{"compound": "Ti6NbSn", "space_group": "Amm2", "method": "DFT-r2SCAN", "elastic constant C11 [GPa]": 166, "elastic constant C12 [GPa]": 115, "elastic constant C13 [GPa]": 54.0, "elastic constant C22 [GPa]": 147, "elastic constant C23 [GPa]": 87.9, "elastic constant C33 [GPa]": 196}
{"compound": "Ca4NiCu3", "space_group": "Pmm2", "method": "DFT-r2SCAN", "elastic constant C11 [GPa]": 62.0, "elastic constant C12 [GPa]": 30.9, "elastic constant C13 [GPa]": 29.5, "elastic constant C22 [GPa]": 74.5, "elastic constant C23 [GPa]": 31.0, "elastic constant C33 [GPa]": 58.4}
{"compound": "MoTe4Br", "space_group": "P-1, #2", "method": "r2SCAN+rVV10", "elastic constant C11 [GPa]": 109, "elastic constant C12 [GPa]": 9.4, "elastic constant C13 [GPa]": 8.7, "elastic constant C22 [GPa]": 26.5, "elastic constant C23 [GPa]": 19.4, "elastic constant C33 [GPa]": 33.8}
{"compound": "VNiAl", "space_group": "Cmcm, #63", "method": "DFT-r2SCAN", "elastic constant C44 [GPa]": 88.9, "elastic constant C55 [GPa]": 96.0, "elastic constant C66 [GPa]": 130}
{"compound": "In7Ga2Sn2", "space_group": "C2/m, #12", "method": "DFT-r2SCAN", "remark": "elastically unstable", "elastic constant C44 [GPa]": -3.2, "elastic constant C55 [GPa]": 6.7, "elastic constant C66 [GPa]": 1.9, "elastic constant C15 [GPa]": 2.4, "elastic constant C25 [GPa]": 9.1, "elastic constant C35 [GPa]": -1.8}
{"compound": "C9H7I2Mo", "space_group": "P-1, #2", "method": "r2SCAN+rVV10", "elastic constant C44 [GPa]": 10.0, "elastic constant C55 [GPa]": 8.6, "elastic constant C66 [GPa]": 6.3, "elastic constant C14 [GPa]": 3.2, "elastic constant C15 [GPa]": -2.3, "elastic constant C16 [GPa]": -2.7}
{"compound": "ScFeAl", "space_group": "Amm2", "method": "DFT-r2SCAN", "elastic constant C44 [GPa]": 78.9, "elastic constant C55 [GPa]": 55.0, "elastic constant C66 [GPa]": 56.3}
{"compound": "VIrSi", "space_group": "P-6m2, #187", "method": "DFT-r2SCAN", "elastic constant C11 [GPa]": 420, "elastic constant C12 [GPa]": 273, "elastic constant C13 [GPa]": 51.1, "elastic constant C33 [GPa]": 377, "elastic constant C44 [GPa]": 67.7}
{"compound": "Cu2MgIn2S5", "space_group": "Cm, #8", "method": "DFT-r2SCAN", "elastic constant C46 [GPa]": -6.3}
{"compound": "ScZn2Si2", "space_group": "C2/m", "method": "DFT-r2SCAN", "elastic constant C46 [GPa]": -10.8}
{"compound": "Ba5PdAu4", "space_group": "P4/mmm, #123", "method": "DFT-r2SCAN", "elastic constant C11 [GPa]": 61.3, "elastic constant C12 [GPa]": 24.6, "elastic constant C13 [GPa]": 25.1, "elastic constant C33 [GPa]": 60.2, "elastic constant C44 [GPa]": 12.1, "elastic constant C66 [GPa]": 12.4}
{"compound": "BiSnF5", "space_group": "Cm, #8", "method": "DFT-r2SCAN", "elastic constant C46 [GPa]": -11.9}
{"compound": "monoclinic perovskite bismuth manganite", "space_group": "C2/c, #15", "method": "r2SCAN+U", "elastic constant C44 [GPa]": 41.8, "elastic constant C55 [GPa]": 63.4, "elastic constant C66 [GPa]": 66.8, "elastic constant C15 [GPa]": 26.1, "elastic constant C25 [GPa]": 14.0, "elastic constant C35 [GPa]": -5.7}
{"compound": "HfSnSe3", "space_group": "P2_1/m, #11", "method": "r2SCAN+rVV10", "elastic constant C11 [GPa]": 80.2, "elastic constant C12 [GPa]": 21.3, "elastic constant C13 [GPa]": 14.3, "elastic constant C22 [GPa]": 88.3, "elastic constant C23 [GPa]": 14.7, "elastic constant C33 [GPa]": 36.4}
{"compound": "Th(HSO4)2(SO4)", "space_group": "P-1", "method": "DFT-r2SCAN", "elastic constant C24 [GPa]": 0.7, "elastic constant C25 [GPa]": 4.1, "elastic constant C26 [GPa]": -7.9, "elastic constant C34 [GPa]": 9.6, "elastic constant C35 [GPa]": 4.3, "elastic constant C36 [GPa]": -5.1}
{"compound": "copper niobate", "space_group": "P-1, #2", "method": "DFT-r2SCAN", "elastic constant C44 [GPa]": 68.2, "elastic constant C55 [GPa]": 49.8, "elastic constant C66 [GPa]": 48.5, "elastic constant C14 [GPa]": -8.2, "elastic constant C15 [GPa]": -36.8, "elastic constant C16 [GPa]": 14.8}